Crystal; Symmetry; Case; Method; Remark; Result
BaMgAgGe2 (barium magnesium silver germanide); I-4m2, no. 119; -; PET-OMAD-S (machine-learned potential); -; minimum optical phonon frequency ω_min at the Γ point (imaginary modes negative) 58.01 cm^-1
FMoTe3Ti; P3m1, no. 156; -; r²SCAN+rVV10 shifted to the HSE06 gap; -; "calculated optical absorption onset relative to Eg 0.67 eV; direct absorption onset at α = 10 μm⁻¹ 1.76 eV; direct-transition absorption coefficient α(589 nm) 25 per μm; photovoltaic efficiency limit of a 0.5 μm film from direct optical transitions 14.2 %"
MnRhTaO6 (manganese rhodium tantalum oxide); P42nm, no. 102; -; r²SCAN+U; -; abs(m_spin) on Mn (SOC) 2.63 μB
o-hafnia; Pca21, no. 29; H_i-Mg_Hf associate; hybrid DFT (HSE06); "the host may rearrange around Mg_Hf–H_i(+2); a lower state of Mg_Hf–H_i(+2) may be missing; shallow levels aren't counted"; q_max (most positive stable charge) 2 e
double perovskite strontium aluminum niobate; -; V_O; r²SCAN with HSE06 band edges; -; "number of unpaired electrons (q = +2) 0.00; number of unpaired electrons (q = +1) 1; number of unpaired electrons (q = 0) 0.00; number of unpaired electrons (q = -1) 1"
Ir5Pt intermetallic; P4/mmm, no. 123; -; DFT (PBEsol); without LO-TO splitting; ω_max(Γ) 197 cm^-1
Cs2TlCu2Cl7 (cesium thallium copper chloride); I4/mmm, no. 139; -; r²SCAN+rVV10; -; cell volume per atom 26.0 Å³ per atom
TiAgAu4; Pmmm; -; DFT (r2SCAN); -; avg. spin mag. moment per Ti (own + induced) 0.97 μB